| Crystal | Symmetry | Case | Theory | Remark | Result |
|---|---|---|---|---|---|
| bixbyite In2O3 | Ia-3 | Ti on In's site next to a vacancy of O | PBE0 | - | transition level ε(3+/+) measured from the VBM 2.89 eV |
| chalcopyrite BeSnAs2 | I-42d | Al on Be's site | r²SCAN with HSE06 band edges | - | transition level ε(+/0) measured from the VBM 1.31 eV; transition level ε(+/0) measured down from the CBM 0.03 eV |
| MgZnSe$_{2}$ | P3m1 | substitutional aluminum impurity at the magnesium site | r²SCAN+rVV10 with HSE06 band edges | - | transition level ε(+/0) measured from the VBM 2.74 eV; transition level ε(+/0) measured down from the CBM 0.03 eV |
| breyite (CaSiO$_{3}$) | P$\bar{1}$ | substitutional erbium impurity at the calcium site, Wyckoff site 2i, x = 0.24, y = 0.26, z = 0.0 | r²SCAN with HSE06 band edges | further charges may be stable; 4f levels left out | transition level ε(+/−) measured from the VBM 5.96 eV; transition level ε(+/−) measured down from the CBM 0.63 eV |
| Rb$_{2}$PbO$_{3}$ | Pnma | oxygen vacancy, 8d: 0.01, 0.12, 0.73 | HSE06 | further charges may be stable | transition level ε(2+/+) measured from the VBM 1.55 eV; transition level ε(2+/+) measured down from the CBM 1.19 eV; transition level ε(+/0) measured from the VBM 1.67 eV; transition level ε(+/0) measured down from the CBM 1.07 eV |
| CdMoTeO$_{6}$ | P$\bar{4}$2$_{1}$m | oxygen vacancy, Wyckoff position 4e at (0.18, 0.68, 0.43) | r²SCAN+rVV10 with HSE06 band edges | - | transition level ε(2+/+) measured from the VBM 2.57 eV; transition level ε(2+/+) measured down from the CBM 1.75 eV |
| monoclinic Y$_{4}$Al$_{2}$O$_{9}$ | - | substitutional magnesium impurity at the yttrium site, Wyckoff position 4e at (0.41, 0.63, 0.06) | r²SCAN with HSE06 band edges | further charges may be stable | transition level ε(0/−) measured from the VBM 1.56 eV; transition level ε(0/−) measured down from the CBM 4.56 eV |
| HP2-SiS$_{2}$ | - | substitutional manganese impurity at the silicon site, Wyckoff position 4e at (0.2, 0.13, 0.66) | HSE06 | further charges may be stable | transition level ε(+/0) measured from the VBM 0.11 eV; transition level ε(+/0) measured down from the CBM 3.75 eV; transition level ε(0/−) measured from the VBM 1.32 eV; transition level ε(0/−) measured down from the CBM 2.54 eV; transition level ε(−/2−) measured from the VBM 2.54 eV; transition level ε(−/2−) measured down from the CBM 1.32 eV |
| amorphous HfSiO4 | - | F on O's site, mean over sites | r²SCAN | the same calculation in HSE06 failed its lab check; a learned potential made the glass | transition level ε(+/0) measured from the VBM 4.19 eV; transition level ε(0/−) measured from the VBM 3.74 eV; transition level ε(+/−) measured from the VBM 3.97 eV |
| wurtzite-stannite Cu2ZnGeS4 | Pmn21 | Zn on Ge's site | r²SCAN with HSE06 band edges | - | transition level ε(0/−) measured from the VBM 0.12 eV; transition level ε(0/−) measured down from the CBM 1.66 eV; transition level ε(−/2−) measured from the VBM 0.47 eV; transition level ε(−/2−) measured down from the CBM 1.30 eV |
| chalcopyrite InAlAs2 | I-42d | As on Al's site | r²SCAN+rVV10 with HSE06 band edges | - | transition level ε(2+/+) measured from the VBM 0.54 eV; transition level ε(2+/+) measured down from the CBM 1.10 eV; transition level ε(+/0) measured from the VBM 0.95 eV; transition level ε(+/0) measured down from the CBM 0.68 eV |
| BaMg$_{3}$(CO$_{3}$)$_{4}$ | R32 | magnesium vacancy | r²SCAN with HSE06 band edges | further charges may be stable | transition level ε(−/2−) measured from the VBM 2.51 eV; transition level ε(−/2−) measured down from the CBM 4.30 eV |
| NaI$_{3}$O$_{8}$ | P$\bar{4}$ | substitutional chlorine impurity at the oxygen site, Wyckoff site 4h, x = 0.27, y = 0.43, z = 0.79 | r²SCAN with HSE06 band edges | - | transition level ε(+/−) measured from the VBM 2.69 eV; transition level ε(+/−) measured down from the CBM 1.96 eV |
| skutterudite IrAs$_{3}$ | - | substitutional silicon impurity at the arsenic site | r²SCAN with HSE06 band edges | - | transition level ε(0/−) measured from the VBM 0.00 eV; transition level ε(0/−) measured down from the CBM 0.75 eV |
| 2H-MoS2 | P63/mmc | F on S's site next to W on Mo's site | HSE06 | - | transition level ε(+/0) measured from the VBM 0.52 eV; transition level ε(+/0) measured down from the CBM 0.91 eV; transition level ε(0/−) measured from the VBM 1.38 eV; transition level ε(0/−) measured down from the CBM 0.05 eV |
| HfI$_{4}$ | C2/c | iodine interstitial | HSE06 | - | transition level ε(+/−) measured from the VBM 1.46 eV; transition level ε(+/−) measured down from the CBM 1.40 eV |
| hexagonal La$_{2}$O$_{3}$ | - | lanthanum vacancy | HSE06 | the host may rearrange around v_La(0); the host may rearrange around v_La(-1) | transition level ε(0/−) measured from the VBM 1.08 eV; transition level ε(0/−) measured down from the CBM 4.23 eV |
| AgMgVO$_{4}$ | Pnma | substitutional fluorine impurity at the oxygen site, 4c site (0.38, 0.25, 0.71) | HSE06 | - | transition level ε(+/0) measured from the VBM 2.21 eV; transition level ε(+/0) measured down from the CBM 1.61 eV |
| Bi$_{3}$InMo$_{2}$O$_{12}$ | C2/c | substitutional vanadium impurity at the indium site | r²SCAN with HSE06 band edges | - | transition level ε(2+/+) measured from the VBM 2.09 eV; transition level ε(2+/+) measured down from the CBM 1.87 eV; transition level ε(+/0) measured from the VBM 2.34 eV; transition level ε(+/0) measured down from the CBM 1.62 eV |
| Cu$_{2}$BeSiTe$_{4}$ | I$\bar{4}$2m | substitutional samarium impurity at the copper site | r²SCAN+rVV10 with HSE06 band edges | further charges may be stable; 4f levels left out | transition level ε(2+/+) measured from the VBM 0.23 eV; transition level ε(2+/+) measured down from the CBM 0.59 eV; transition level ε(+/0) measured from the VBM 0.32 eV; transition level ε(+/0) measured down from the CBM 0.50 eV |
| high-temperature Y(BH$_{4}$)$_{3}$ | - | yttrium interstitial | r²SCAN with HSE06 band edges | further charges may be stable | transition level ε(3+/2+) measured from the VBM 2.56 eV; transition level ε(3+/2+) measured down from the CBM 3.34 eV; transition level ε(2+/+) measured from the VBM 4.10 eV; transition level ε(2+/+) measured down from the CBM 1.80 eV; transition level ε(+/0) measured from the VBM 4.65 eV |
| NaPO$_{3}$ | P$\bar{1}$ | oxygen vacancy, Wyckoff site 2i, x = 0.13, y = 0.73, z = 0.51 | r²SCAN with HSE06 band edges | further charges may be stable | transition level ε(2+/0) measured from the VBM 2.62 eV; transition level ε(2+/0) measured down from the CBM 4.58 eV |
| amorphous LaSiO (atomic ratio La:Si:O = 18.2:18.2:63.6) | - | silicon antisite on the oxygen site, average over sites | HSE06 | this method failed its lab check; a learned potential made the glass | transition level ε(2+/+) measured from the VBM 4.08 eV; transition level ε(2+/+) measured down from the CBM 1.75 eV; transition level ε(+/0) measured from the VBM 3.45 eV; transition level ε(+/0) measured down from the CBM 2.39 eV; transition level ε(0/−) measured from the VBM 4.83 eV; transition level ε(0/−) measured down from the CBM 1.01 eV |
| Ba$_{3}$MgTa$_{2}$O$_{9}$ | P$\bar{3}$m1 | substitutional nitrogen impurity at the oxygen site, Wyckoff position 3e at (0.5, 0, 0) | HSE06 | - | transition level ε(2+/0) measured from the VBM 1.43 eV; transition level ε(2+/0) measured down from the CBM 3.42 eV; transition level ε(0/−) measured from the VBM 1.82 eV; transition level ε(0/−) measured down from the CBM 3.04 eV |
| AgCuHgSiSe$_{4}$ | I$\bar{4}$ | substitutional strontium impurity at the silver site | HSE06 | further charges may be stable | transition level ε(+/0) measured from the VBM 0.85 eV; transition level ε(+/0) measured down from the CBM 0.00 eV |
| beta-Si$_{3}$N$_{4}$ | - | substitutional boron impurity at the silicon site neighboring a silicon antisite on the nitrogen site | HSE06 | B_Si–Si_N(0) can rearrange into a lower defect; B_Si–Si_N(-2) can rearrange into a lower defect; B_Si–Si_N can rearrange into a lower defect | transition level ε(0/2−) measured from the VBM 3.99 eV; transition level ε(0/2−) measured down from the CBM 1.78 eV |
| β-Ge$_{3}$N$_{4}$ | - | substitutional oxygen impurity at the nitrogen site, Wyckoff position 2c at (1/3, 2/3, 0.25) | DD-RSH-CAM | - | transition level ε(+/−) measured from the VBM 3.74 eV; transition level ε(+/−) measured down from the CBM 0.69 eV |
| monoclinic ZrO$_{2}$ | - | substitutional calcium impurity at the zirconium site neighboring a substitutional germanium impurity at the zirconium site | PBE0 | - | transition level ε(2−/4−) measured from the VBM 4.53 eV |
| SrIn$_{2}$P$_{2}$ | P6$_{3}$/mmc | substitutional silicon impurity at the phosphorus site | r²SCAN+rVV10 with HSE06 band edges | - | transition level ε(0/−) measured from the VBM 0.01 eV; transition level ε(0/−) measured down from the CBM 1.01 eV |
| tetragonal LaOF | - | substitutional magnesium impurity at the lanthanum site | r²SCAN with HSE06 band edges | further charges may be stable | transition level ε(0/−) measured from the VBM 1.26 eV; transition level ε(0/−) measured down from the CBM 5.10 eV |
| MgSnAsP | I2$_{1}$2$_{1}$2$_{1}$ | substitutional carbon impurity at the arsenic site | DD-RSH-CAM | further charges may be stable | transition level ε(+/−) measured from the VBM 0.23 eV; transition level ε(+/−) measured down from the CBM 1.62 eV |
| NaVO2F2 | P21 | O vacancy, site 2a at 0.22 0.04 0.56 | DD-RSH-CAM | further charges may be stable | transition level ε(2+/+) measured from the VBM 3.07 eV; transition level ε(2+/+) measured down from the CBM 3.15 eV |